Crystal, Symmetry, Case, Functional, Remark, Result
ScZnAl2, Ama2, -, DFT (r2SCAN), -, permittivity at 633 nm (ε1) -2.1; permittivity at 633 nm (ε2) 27
non-crystalline Si0.86Mg0.14O1.24N0.413, -, -, r²SCAN+rVV10, a learned potential made the glass; this method failed its lab check; its conductivities tend to be low, Allen-Feldman thermal conductivity (600 K) 1.30 W/(m K)
K2TiBr4I2, C2/m, -, DFT (LDA), doubtful, mean electron effective mass 1.18 electron masses
Ir3RhLa2Si4, "P-4m2, tetragonal", -, DFT (r2SCAN), -, shear modulus 102 GPa; Young's modulus 249 GPa; Poisson ratio 0.22; density 10.1 g/cm³; hydrostatic bulk modulus 143 GPa; universal anisotropy index 0.47
TiMgLi2O4, "I-4m2, tetragonal", "neutral antisite Ti on the Mg sublattice (TiMg), supercell of 40 atoms", DFT (r2SCAN), -, mean outward shift of the defect site's first shell of neighbours -0.083 Å; largest shift of a host atom 0.098 Å
monoclinic HfO2, "P2_1/c, monoclinic", Ta interstitial (Ta_i), DD-RSH-CAM, -, transition level above valence band (+5/+4) 2.80 eV; transition level below conduction band (+5/+4) 4.06 eV; transition level above valence band (+4/+3) 3.68 eV; transition level below conduction band (+4/+3) 3.19 eV; transition level above valence band (+3/+2) 4.02 eV; transition level below conduction band (+3/+2) 2.85 eV
IrPtAgO6, "P-31c, trigonal", -, hybrid DFT (HSE06), -, theoretical band gap 0.0 eV
Cd6MgZnS6Se2, Fmm2, +2.4% biaxial strain in the (010) plane, DFT-PBEsol, -, volume 25 Å³ per atom
PrOBr, "P4/nmm, tetragonal", Pr vacancy (VPr), r²SCAN+rVV10 with HSE06 band edges, -, emission width at 300 K (electron capture at charge -2) 0.58 eV
CdMgKCsSb2, "Pmm2, orthorhombic", -, BEEF-vdW, -, volume 37 Å³ per atom
Sc2Pd8P, Immm, -, DFT (r2SCAN), -, interband ε2 (0.5 eV) 54; interband ε2 (0.75 eV) 31; interband ε2 (1 eV) 25; interband ε2 (1.25 eV) 24; interband ε2 (1.5 eV) 19; interband ε2 (2 eV) 19
W2N, P63/mmc, at 600 K, DFT (r2SCAN), -, median speed (heat carriers along the worst direction) 1.9 km/s; median lifetime (heat carriers along the worst direction) 26 ps
V2MnK2O7, "P-42_1m, tetragonal", -, r²SCAN+rVV10, -, density 2.90 g/cm³; energy above competing phases 0 meV/atom; cohesive energy 5.42 eV/atom
NaSr4B3N6, Im-3m, -, DFT (r2SCAN), -, bulk over shear modulus 1.80; longitudinal sound speed 6.02 km/s; transverse sound speed 3.40 km/s; mean sound speed 3.78 km/s; Debye temperature 454 K; minimum lattice thermal conductivity 1.2 W/(m K)
Ca2BN, "Cmcm, orthorhombic", -, DFT (r2SCAN), -, volume 17 Å³ per atom
CaAl2Si2-type Cd2BaAs2, -, -, hybrid DFT (HSE06), -, net magnetic moment 0.0 μB per atom